Calculated properties

compound	symmetry	functional	result
TiPdSi₂ (titanium palladium silicide)	Pmc2₁	GGA-PBE	unit cell volume 119.9 Å³; number of atoms in the cell 8
BaPdGe₃ (barium palladium germanide)	I4mm	GGA-PBEsol	cell volume V 211.3 Å³; number of atoms in the cell 10
RuSe2	P-3m1	DFT-LDA	volume of the unit cell 54.75 Å³; number of atoms in the cell 3; volume per atom 18.25 Å³
Mg₂Sc₂Zr₂N₃ (magnesium scandium zirconium nitride)	P3̄m1	r²SCAN	volume of the unit cell 139.3 Å³; number of atoms in the cell 9
InB₂Sb₃	Imm2	PET-OMat-S (machine-learned potential)	unit-cell volume (12 atoms) 277.4 Å³
Ba₅Sb₂OTe	P4/mmm	DFT-LDA	unit cell volume 323.8 Å³; number of formula units Z 1
intermetallic CaMgZn₂In	I4̄m2	HSE	volume of the unit cell (Z = 2) 227.7 Å³
gallium trifluoride	R3̄c	GGA-PBEsol	volume of the unit cell (hexagonal axes) 281.1 Å³; number of atoms in the cell 24; volume per atom 11.71 Å³
Sn5C3Ge2	P3m1	GGA-PBEsol	unit-cell volume (Z = 1) 204.0 Å³
Sc2MnVO6	R3	r²SCAN+rVV10	unit cell volume (hexagonal axes, 30 atoms) 324.4 Å³
intermetallic Pt₅Rh	P4/mmm	GGA-PBEsol	cell volume 88.66 Å³; number of formula units Z 1
Sr₂Ca₃Sb₄ (strontium calcium antimonide)	P2₁/c	r²SCAN+rVV10	unit cell volume 572.0 Å³; number of formula units Z 2
NaY₂FeO₄ (sodium yttrium iron oxide)	P3̄m1	r²SCAN+U	volume of the conventional unit cell 117.6 Å³; number of atoms in the cell 8
IrRhAgGa	F-43m	r²SCAN	unit cell volume (16 atoms) 234.2 Å³; volume per atom 14.64 Å³
3R-tantalum(IV) sulfide	-	rev-vdW-DF2	conventional cell volume (hexagonal axes, Z = 3) 173.7 Å³
C11H12Cl2	P-1	r²SCAN+rVV10	volume of the unit cell 506.5 Å³; number of atoms in the cell 50
BiSbSe₃	R3m	r²SCAN+rVV10	volume of the unit cell (hexagonal axes, 15 atoms) 421.3 Å³
K₂NaP (potassium sodium phosphide)	P6₃/mmc	B1WC	volume of the conventional unit cell 238.0 Å³; number of formula units Z 2; volume per atom 29.76 Å³
In₂HgCu₂SeS₄	Cm	HSE	volume of the unit cell 460.6 Å³; number of atoms in the cell 20; volume per atom 23.03 Å³
InCd₂Ge₂N₅	C222₁	r²SCAN	unit cell volume (40 atoms) 541.6 Å³
KV₁₀S₄ (potassium vanadium sulfide)	P4/mmm	r²SCAN	unit cell volume 245.1 Å³; number of atoms in the cell 15
AgSn2SbSe4	R-3m	HSEsol	volume of the conventional unit cell (hexagonal axes) 595.0 Å³; number of atoms in the cell 24
CaYbAs	I4/mmm	r²SCAN	volume of the unit cell 316.3 Å³; number of atoms in the cell 12
novgorodovaite (CaCH₂O₃Cl)	-	GGA-PBEsol	unit cell volume (32 atoms) 369.7 Å³; volume per atom 11.55 Å³